## Yb<sub>2</sub>Pt(BO<sub>3</sub>)<sub>2</sub> [P-1, No. 2]
r2SCAN meta-GGA results
net moment: 2.00 μB/formula unit